PbHg3F8 (Pm-3m) by DFT-r2SCAN -> electrons per atom (filled shells, Pb 6s) 1.9, band centre from the valence band top (filled shells, Pb 6s) -4.30 eV, electrons per atom (filled shells, Pb 6p) 0.7, band centre from the valence band top (filled shells, Pb 6p) -3.58 eV, electrons per atom (filled shells, Hg 5d) 9.9, band centre from the valence band top (filled shells, Hg 5d) -4.45 eV
Ga4As2PBi (#111) by PBEsol+D3 -> volume 24 Å³/atom
Cu4NiSi2S7 (#1), at a temperature of 300 K by DFT-r2SCAN -> frequency below which heat is carried in 100 nm grains (50%) 48 cm-1, frequency below which heat is carried in 100 nm grains (90%) 71 cm-1
Ba(OH)I (Pnma), holes by r2SCAN+SOC -> Seebeck coefficient at 300 K (doping 1e+18 per cm³) 537 μV/K, Seebeck coefficient at 300 K (doping 1e+19 per cm³) 343 μV/K, Seebeck coefficient at 300 K (doping 1e+20 per cm³) 176 μV/K, Seebeck coefficient at 300 K (doping 1e+21 per cm³) 93 μV/K
film of Os(0001) on MgO(110) (rock salt type) by r2SCAN+rVV10 (remark: this method failed a lab check: a work of adhesion's change between two substrates) -> work of separation 2.36 J/m², work of adhesion (at most twice the metal's surface energy) 2.36 J/m², contact angle 111 degrees
Pb2HgS3 (#12) by r2SCAN+rVV10 -> volume 25 Å³/atom
K2LiAgCl4 (#74) by r2SCAN+rVV10 -> energy above hull 51 meV/atom, cohesive energy 3.28 eV/atom, density 2.90 g/cm³
In2V0.125Ti0.875O5 (Pnma), random alloy by r2SCAN+U -> mixing energy 0.1 meV/atom, interaction parameter 0.006 eV per shared site, net spin moment 0.02 μB/atom, density 6.25 g/cm³, volume above Vegard's law 0.0 %
Y2RuIrGa (#44) by DFT-r2SCAN -> elastic constant (C44) 18.9 GPa, elastic constant (C55) 48.3 GPa, elastic constant (C66) 45.8 GPa
Zn2BrCl3 (#25) by r2SCAN+rVV10 -> shear modulus 10.6 GPa, Young's modulus 27.2 GPa, Poisson ratio 0.28, density 3.56 g/cm³, hydrostatic bulk modulus 18.8 GPa, universal anisotropy index 2.9
MoPd9Ag2 (P4/mmm) by DFT-HSE06 -> density of states within about 0.4 eV of the Fermi level 0.626 states/eV per atom
As2Se3 (#62) by r2SCAN+rVV10 -> gap slope with pressure -1.0 meV/GPa, calculated gap slope with log volume 0.02 eV, calculated least direct gap slope with log volume 0.75 eV, hydrostatic bulk modulus 21.5 GPa; vs experiment: As2Se3 (amorphous): bulk modulus = 14 GPa (adiabatic); As2Se3 (phase not stated): pressure slope of the gap = -100 meV/GPa (single crystal, 80 K, absorption edge shift at 2.10 eV photon energy, optical absorption edge)
AlCr5Se8 (#216) by DFT-r2SCAN -> effective density of valence states at 300 K 1.9e+20 per cm³, distance to the next valence band of its spin 0.00 eV, distance to the valence top of the other spin 1.03 eV
ScZn2 (#74) by DFT-r2SCAN -> resistivity times mean free path along worst axis 16.2 ×10⁻¹⁶ Ω m²
Mo5O12F3 (#1) by r2SCAN+U shifted to the HSE06 gap -> calculated onset above band gap 0.35 eV, onset of direct absorption at 10 per μm 0.68 eV, direct absorption at 589 nm 11 per μm, efficiency of an ideal solar cell 0.5 μm thick by direct absorption 2.3 %
C17H12N2O3 (Cc) by DFT-HSE06 -> calculated band gap 3.0 eV
La6SiP2S3 (C2/m) by r2SCAN+rVV10 -> mean interband ε2 from 800 to 2500 nm 3.4
Ta3Rh7 (#12) by DFT-r2SCAN -> colour CIELAB (L*) 81, colour CIELAB (a*) 0.00, colour CIELAB (b*) -2, colour CIELAB (C*) 2
CrTi2Se4 (#12) by DFT-HSE06 -> calculated gap of one spin 1.56 eV
Y2GeSi2 (#71) by DFT-r2SCAN -> electrons per atom (filled shells, Si 3p) 2.9, band centre from the Fermi level (filled shells, Si 3p) -2.92 eV
PtP2O7 (#14) by DFT-r2SCAN -> electrons per atom (filled shells, Pt 5d) 7.6, band centre from the valence band top (filled shells, Pt 5d) -3.76 eV, electrons per atom (filled shells, P 3p) 1.1, band centre from the valence band top (filled shells, P 3p) -6.36 eV, electrons per atom (filled shells, O 2p) 5.0, band centre from the valence band top (filled shells, O 2p) -4.03 eV
TlSnVCl6 (P312) by r2SCAN+U+rVV10 -> net magnetic moment 0.2 μB/atom
C14H4Cl2N2O6 (#14) by r2SCAN+rVV10 -> field gradient Vzz (N) -2.24 ×10²¹ V/m², field gradient's asymmetry (N) 0.12, quadrupole coupling size (N) 1.11 MHz, highest NQR line (N) 0.863 MHz, field gradient Vzz (Cl) 37.0 ×10²¹ V/m², field gradient's asymmetry (Cl) 0.28
SrLa2S2F4 (#139) by DFT-r2SCAN -> electron density of states mass 0.79 m_e, effective density of conduction states at 300 K 1.7e+19 per cm³, distance to the next conduction band 0.68 eV, hole mass 0.79 m_e, hole density of states mass 3.5 m_e, effective density of valence states at 300 K 1.6e+20 per cm³